Simulation summary

At the PBEsol + SOC level, Th2Tl in I4/mcm shows a superconducting gap Δ of 0.023 meV, a London magnetic penetration depth of 78 nm, a ξ of 2300 nm, a Sommerfeld constant γ including the electron-phonon factor (1 + λ) of 7.9 mJ/(K² mol of formula units), a N(E$_F$) for both spins of 0.80 per eV per atom and an ω$_p$ of 3.0 eV. According to r2SCAN+rVV10, amorphous As31Ge16Se53 (remark: a learned potential made the glass) has a dens. of 4.327 g/cm^3, an elastic modulus of 16.892 GPa, a mean coordination number ⟨r⟩ of 2.637, an average nearest-neighbor bond length of 2.421 angstrom and an energy of formation of -0.088 eV/atom. According to BLYP, LiOsF6 in P312 has a maximum atom-resolved spin moment of 1.346 μB. According to r2SCAN+U and HSE06, CoIn$_2$GeO$_6$ in #146 has a frequency of the highest polar LO mode of 672 cm^-1. According to r2SCAN meta-GGA, LaMnAs2 in I4/mmm has a PDOS(E$_F$) of lanthanum 5d orbitals per eV per atom of La of 0.63, a PDOS(E$_F$) of lanthanum 4f orbitals per eV per atom of La of 0.099, a PDOS(E$_F$) of manganese 3d orbitals per eV per atom of Mn of 1.37, a PDOS(E$_F$) of arsenic 4s orbitals per eV per atom of As of 0.020 and a PDOS(E$_F$) of arsenic 4p orbitals per eV per atom of As of 0.15. At the r2SCAN+D3(BJ) level, tin diselenide in #122 shows an onset energy of strong light absorption (abs. coeff. 10/μm) of 2.272 eV, a reflectance (589 nm) of 28.47 %, a refractive index at a wavelength of 589 nm of 3.275, an extinction coefficient k at 589 nm of 0.197, a refractive index at a wavelength of 193 nm of 1.875 and an extinction coefficient k at 193 nm of 1.844. In the lab, SnSe2 (P-3m1) shows a refractive index of 2.88 (along c). According to r2SCAN meta-GGA, Sc$_4$SbTeSe$_2$ in #10 has an elastic-constant Debye temperature T$_D$ of 336.0 K. According to r2SCAN+rVV10 with HSE06 band edges, $\mathrm{N_{Te}}$ in AgCuZnSiTe$_4$ in #82 (growth conditions giving the lowest defect formation energy) has a defect formation energy at mid-gap of 3.13 eV. At the r2SCAN meta-GGA level, Ti$_5$CoSb$_2$ in #140 shows a titanium 3d occupation number per atom of 3.0, a Ti 3d-band center vs. E$_F$ (occupied states) of -1.55 eV, a cobalt 3d occupation number per atom of 7.8, a Co 3d-band center vs. E$_F$ (occupied states) of -2.18 eV, an antimony 5s occupation number per atom of 1.5 and a Sb 5s-band center vs. E$_F$ (occupied states) of -10.46 eV. According to SevenNet-l3i5+D3(BJ) (machine-learned potential), Rb3Na2I5 in Immm has a volume per atom of 40.2 Å³/atom. At the r2SCAN+rVV10 level, RbTl$_2$Cu$_2$Br$_7$ in #155 shows a net magnetization of 0.17 μ_B/atom. At the r2SCAN+rVV10 shifted to the HSE06 gap level, RbAtBr$_4$ in #15 shows a photon energy hν at the 1 per micron onset of direct absorption of 3.07 eV, a theoretical onset energy in excess of the band gap E$_g$ of 0.26 eV, a photon energy hν at the 10 per micron onset of direct absorption of 3.54 eV, a direct contribution to the absorption coefficient at 589 nm of 0.00 per μm and an ideal PCE at 0.5 μm absorber thickness (direct transitions only) of 3.8 %. At the r2SCAN+rVV10 shifted to the HSE06 gap level, AsS5Cl in P1 shows a n(589 nm) nearly ⊥ bc of 2.15, a 589 nm refractive index along an indicatrix axis inclined at 21° to b of 2.32 and a RI at 589 nm (14° from the c axis) of 2.53. At the DFT (PBEsol) level, Hf$_2$SnSiO$_8$ in #35 (remark: doubtful: two programs disagree under PBEsol) shows a mean κ$_{lat}$ (T = 300 K) of 7.998 W/(m K) and an average lattice thermal conductivity of the isotopically pure crystal at room temperature of 8.039 W/(m K). According to r2SCAN+rVV10, pentahydrite (MgSO$_4$·5H$_2$O) has an energy above the convex hull of 12 meV per atom, a cohesive energy per atom of 3.96 eV/atom and a crystallographic density D$_x$ of 2.01 g/cm^3. Experiment gives MgSO4·5H2O (P-1) a density of 1.93 g/cm³ (pentahydrite). According to r2SCAN+rVV10, Pnma MoGe$_2$(100)/P6$_3$/mmc BN(0001) (remark: this method failed a lab check: work of separation) has a work of separation per unit area of 0.36 J/m2. At the r2SCAN meta-GGA level, ZrPt in #62 shows a shortest Zr–Pt bond length of 2.76 angstrom. According to r2SCAN meta-GGA, CaMoB$_3$ in #11 has a magnitude of the Mo quadrupole coupling constant of 2.97 MHz and a highest Mo NQR frequency of 0.834 MHz. According to r2SCAN + SOC, electrons in tin sesquioxide in #12 has a S at carrier concentration 1e+18 cm⁻³ and T = 600 K of -514 μV K⁻¹, a S at carrier concentration 1e+19 cm⁻³ and T = 600 K of -318 μV K⁻¹, a S at carrier concentration 1e+20 cm⁻³ and T = 600 K of -140 μV K⁻¹ and a S at carrier concentration 1e+21 cm⁻³ and T = 600 K of -67 μV K⁻¹. According to r2SCAN meta-GGA, CuZnF$_4$ in #65 has an energy separation to the next valence band of the same spin of 0.70 eV. According to r2SCAN+U, V$_{12}$O$_{29}$ in #2 has an energy above the convex hull of 29 meV per atom and a crystallographic density D$_x$ of 3.57 g/cm^3. According to r2SCAN meta-GGA, ZrPd$_9$Te$_2$ in #123 has a volume per atom of 16.6 Å³/atom. According to r2SCAN meta-GGA, Cd$_4$ZnS$_5$(100) surface in #36 has a surface formation energy of 0.44 J/m2. According to r2SCAN shifted to the HSE06 gap, Na3Pb2NbS6 in C2/m has a long-wavelength refractive index of 3.27, a high-frequency relative permittivity of 10.7, a refractive index at a wavelength of 589 nm of 1.97, an optical birefringence (λ → ∞) of 1.013, an optical anisotropy Δn (589 nm) of 1.281 and a photon energy hν at the 1 per micron onset of direct absorption of 1.25 eV.